Bi2PdZrO6 [C2], Bi vacancy, in the growth that favours it most / r2SCAN with HSE06 band edges (remark: further charges may be stable) / formation energy with Fermi level in mid gap 0.47 eV